Simulation summary

HSE06 + spin-orbit coupling gives p-type conduction in AlInSeS2 in Cmc2_1 a Seebeck coefficient at 300 K (doping 1e+18 per cm³) of 609 μV/K, a Seebeck coefficient at 300 K (doping 1e+19 per cm³) of 412 μV/K, a Seebeck coefficient at 300 K (doping 1e+20 per cm³) of 222 μV/K and a Seebeck coefficient at 300 K (doping 1e+21 per cm³) of 76 μV/K.
r2SCAN + spin-orbit coupling gives p-type conduction in Al14Mg3O24 in Cm (remark: The holes are so heavy that they may hop rather than move in bands, which the calculation assumes) a Seebeck coefficient at 300 K (doping 1e+18 per cm³) of 727 μV/K, a Seebeck coefficient at 300 K (doping 1e+19 per cm³) of 528 μV/K, a Seebeck coefficient at 300 K (doping 1e+20 per cm³) of 329 μV/K and a Seebeck coefficient at 300 K (doping 1e+21 per cm³) of 124 μV/K.
HSE06 gives p-type conduction in Al3Ba3P5 in R-3c a Seebeck coefficient at 300 K (doping 1e+18 per cm³) of 598 μV/K, a Seebeck coefficient at 300 K (doping 1e+19 per cm³) of 400 μV/K, a Seebeck coefficient at 300 K (doping 1e+20 per cm³) of 206 μV/K and a Seebeck coefficient at 300 K (doping 1e+21 per cm³) of 33 μV/K.
r2SCAN + spin-orbit coupling gives conduction electrons in Mo3Se4S2 in P3m1 (remark: The undoped crystal's own electrons and holes change the coefficient by 10 μV/K or more up to 10¹⁸ per cm³ at 600 K and up to 10¹⁹ at 900 K, and the second set's often at heavier doping and lower temperature too. Those values hang on the gap, and on giving electrons and holes the same relaxation time. r2SCAN usually makes a gap too narrow. HSE06 gives these bands a gap of 0.83 eV) a Seebeck coefficient at 300 K (doping 1e+18 per cm³) of -493 μV/K, a Seebeck coefficient at 300 K (doping 1e+19 per cm³) of -295 μV/K, a Seebeck coefficient at 300 K (doping 1e+20 per cm³) of -105 μV/K and a Seebeck coefficient at 300 K (doping 1e+21 per cm³) of -9 μV/K.
HSE06 gives electrons in K3ErV2O8 in P-3m1 a Seebeck coefficient at 300 K (doping 1e+18 per cm³) of -613 μV/K, a Seebeck coefficient at 300 K (doping 1e+19 per cm³) of -415 μV/K, a Seebeck coefficient at 300 K (doping 1e+20 per cm³) of -225 μV/K and a Seebeck coefficient at 300 K (doping 1e+21 per cm³) of -79 μV/K.
r2SCAN + spin-orbit coupling gives holes in Sc2WO6 in P321 (remark: The holes are so heavy that they may hop rather than move in bands, which the calculation assumes) a Seebeck coefficient at 300 K (doping 1e+18 per cm³) of 762 μV/K, a Seebeck coefficient at 300 K (doping 1e+19 per cm³) of 564 μV/K, a Seebeck coefficient at 300 K (doping 1e+20 per cm³) of 366 μV/K and a Seebeck coefficient at 300 K (doping 1e+21 per cm³) of 170 μV/K.
r2SCAN + spin-orbit coupling predicts that conduction electrons in AlBa3Sb3 in Cmce (remark: The undoped crystal's own electrons and holes change the coefficient by 10 μV/K or more up to 10¹⁸ per cm³ at 600 K and up to 10¹⁹ at 900 K, and the second set's often at heavier doping and lower temperature too. Those values hang on the gap, and on giving electrons and holes the same relaxation time. r2SCAN usually makes a gap too narrow. HSE06 gives these bands a gap of 0.80 eV) has a Seebeck coefficient at 300 K (doping 1e+18 per cm³) of -427 μV/K, a Seebeck coefficient at 300 K (doping 1e+19 per cm³) of -236 μV/K and a Seebeck coefficient at 300 K (doping 1e+20 per cm³) of -88 μV/K.
HSE06 + spin-orbit coupling predicts that conduction electrons in tantalum diarsenide (TaAs2) in C2/m has a Seebeck coefficient at 300 K (doping 1e+18 per cm³) of -15 μV/K, a Seebeck coefficient at 300 K (doping 1e+19 per cm³) of -29 μV/K, a Seebeck coefficient at 300 K (doping 1e+20 per cm³) of -70 μV/K and a Seebeck coefficient at 300 K (doping 1e+21 per cm³) of -25 μV/K.
r2SCAN + spin-orbit coupling gives p-type conduction in SnNa2TeO6 in P2_1/c a Seebeck coefficient at 300 K (doping 1e+18 per cm³) of 760 μV/K, a Seebeck coefficient at 300 K (doping 1e+19 per cm³) of 562 μV/K, a Seebeck coefficient at 300 K (doping 1e+20 per cm³) of 365 μV/K and a Seebeck coefficient at 300 K (doping 1e+21 per cm³) of 176 μV/K.
HSE06 + spin-orbit coupling gives conduction electrons in In2Te2S in I4_1md a Seebeck coefficient at 300 K (doping 1e+18 per cm³) of -349 μV/K, a Seebeck coefficient at 300 K (doping 1e+19 per cm³) of -188 μV/K, a Seebeck coefficient at 300 K (doping 1e+20 per cm³) of -132 μV/K and a Seebeck coefficient at 300 K (doping 1e+21 per cm³) of -51 μV/K.
HSE06 + spin-orbit coupling predicts that holes in HfTiO4 in I41/a has a Seebeck coefficient at 300 K (doping 1e+18 per cm³) of 650 μV/K, a Seebeck coefficient at 300 K (doping 1e+19 per cm³) of 452 μV/K, a Seebeck coefficient at 300 K (doping 1e+20 per cm³) of 261 μV/K and a Seebeck coefficient at 300 K (doping 1e+21 per cm³) of 119 μV/K.
r2SCAN + spin-orbit coupling predicts that conduction electrons in rhombohedral silver bismuth selenide (remark: The undoped crystal's own electrons and holes change the coefficient by 10 μV/K or more up to 10¹⁸ per cm³ at 300 K, up to 10¹⁹ at 600 K and up to 10²⁰ at 900 K, and the second set's often at heavier doping and lower temperature too. Those values, of which some even have their sign reversed, hang on the gap, and on giving electrons and holes the same relaxation time. r2SCAN usually makes a gap too narrow. HSE06 gives these bands a gap of 0.38 eV) has a Seebeck coefficient at 300 K (doping 1e+18 per cm³) of -337 μV/K, a Seebeck coefficient at 300 K (doping 1e+19 per cm³) of -207 μV/K, a Seebeck coefficient at 300 K (doping 1e+20 per cm³) of -79 μV/K and a Seebeck coefficient at 300 K (doping 1e+21 per cm³) of -36 μV/K.